SrPt2Ge [R-3m] by SOGGA (remark: doubtful: it includes the strain energy of another functional's geometry) -> ΔHf -0.65 eV atom⁻¹
FrCuZrSe3 [Cmcm] by r²SCAN+rVV10 -> ΔHf -1.32 eV atom⁻¹
YMn2Si2 [I4/mmm] by r²SCAN -> ΔHf -0.63 eV atom⁻¹
Y2MgGa2 [P4/mbm] by r²SCAN -> ΔHf -0.64 eV atom⁻¹